Ba2HfSe4 (I4/mmm, no. 139); HSE06+SOC; intrinsic Seebeck coefficient at 600 K: -579 uV/K; intrinsic Seebeck coefficient at 900 K: -425 uV/K
Sc2Rh5CuSi2 (P4/mbm, no. 127); r2SCAN meta-GGA; unscreened plasma frequency: 3.07 eV; rms Fermi velocity ⟨v_F²⟩^(1/2): 3.77 ×10⁵ m/s; ρ_0λ product: 21.7 ×10⁻¹⁶ Ω m²; minimum unscreened plasma frequency: 2.38 eV; ħω_p (max): 4.12 eV; ρλ along the most favorable axis: 12.4 ×10⁻¹⁶ Ω m²
CuGa5Te8 (P-42m, no. 111); r2SCAN meta-GGA; self-trapped hole level depth: 0.09 eV; STH binding energy: 0.028 eV
TiTaS4 (C2/m, no. 12); r2SCAN+rVV10; unscreened intraband plasma energy: 3.56 eV; smallest eigenvalue of the unscreened plasma frequency tensor: 1.28 eV; first (lowest) plasmon energy: 21.30 eV; interband absorption edge: 0.58 eV; absorptance averaged over the solar spectrum in the opaque limit: 62 %; luminous transmittance of a 10 nm thick film: 46 %
BaSr8 (C2/m, no. 12); r2SCAN meta-GGA; E_coh: 1.80 eV per atom; D_calc: 2.73 g/cm^3
Y2ZnO4 (C2/m, no. 12); r2SCAN meta-GGA; volume per atom: 14.1 A^3/atom
TiFeCo2 (P4/mmm, no. 123); r2SCAN meta-GGA; unscreened intraband plasma energy: 4.44 eV; smallest eigenvalue of the unscreened plasma frequency tensor: 3.91 eV; first (lowest) plasmon energy: 15.77 eV; absorptance averaged over the solar spectrum in the opaque limit: 46 %; luminous transmittance of a 10 nm thick film: 15 %; width of the hyperbolic frequency range: 0.00 eV
TlGaSiO4 (P31c); r2SCAN meta-GGA; Ga 4p orbital occupancy per atom: 0.8; band center ε_4p − E_VBM of occupied Ga states: -4.23 eV; Si 3p orbital occupancy per atom: 0.9; band center ε_3p − E_VBM of occupied Si states: -4.16 eV; O 2p orbital occupancy per atom: 5.1; band center ε_2p − E_VBM of occupied O states: -2.50 eV
AgTaF6 (P42/mcm), holes; HSE06+SOC (remark: The holes are so heavy that they may hop rather than move in bands, which the calculation assumes); 600 K Seebeck coefficient when doped to 1e+18 carriers per cubic centimeter: 823 uV/K; 600 K Seebeck coefficient when doped to 1e+19 carriers per cubic centimeter: 624 uV/K; 600 K Seebeck coefficient when doped to 1e+20 carriers per cubic centimeter: 426 uV/K; 600 K Seebeck coefficient when doped to 1e+21 carriers per cubic centimeter: 226 uV/K
MgVCl6 (R-3, no. 148), at the lattice parameters of MgCrCl6; r2SCAN meta-GGA (remark: doubtful: the run may have ended in a false, metastable or unconverged electronic or spin state); lowest ω_opt(Γ) (< 0 if imaginary): -303.7 1/cm
La3Pd2Cu (P4/mmm, no. 123); r2SCAN meta-GGA; mean atoms-in-molecules (AIM) basin volume for La: 22.9 Å3; mean atoms-in-molecules (AIM) basin volume for Pd: 27.3 Å3; mean atoms-in-molecules (AIM) basin volume for Cu: 24.1 Å3
HfFe2Al5 (I4/mmm, no. 139); r2SCAN meta-GGA; volume magnetization μ_0M: 0.45 T; spin polarization of the density of states at the Fermi level: -63 %
CsCuAs (C2/m, no. 12); r2SCAN+rVV10; bulk modulus B: 25 GPa
YNi2In2 (P4/nmm); r2SCAN meta-GGA; D(E_F): 0.69 per eV per atom
Ba4AlNbO8 (P21/c); r2SCAN meta-GGA; elastic constant C11: 144 GPa; elastic constant C12: 57.4 GPa; elastic constant C13: 49.1 GPa; elastic constant C22: 130 GPa; elastic constant C23: 66.4 GPa; elastic constant C33: 121 GPa
monoclinic ZrO2 (P21/c), Zr vacancy; PBE0 (remark: the host may rearrange around v_Zr(0); the host may rearrange around v_Zr(-1); v_Zr can rearrange into a lower defect); acceptor ionization energy (0/−): 2.34 eV